First-principles data

We ran r2SCAN+rVV10 with HSE06 band edges on the copper interstitial (Cuᵢ) in InAs (Δμ at the growth limit of lowest defect ΔHf) and found that its E_form at the VBM (q = +1) is 0.63 eV and its E_form at the VBM (q = 0) is 1.05 eV. We ran r2SCAN+rVV10 with HSE06 band edges on substitutional oxygen on the antimony site (O_Sb) in ordered GaSb₀.₂₅As₀.₇₅ (P-43m) (Δμ at the growth limit of lowest defect ΔHf) and found that its E_form at the VBM (q = +1) is 1.73 eV, its E_form at the VBM (q = 0) is 2.40 eV and its E_form at the VBM (q = -1) is 2.87 eV.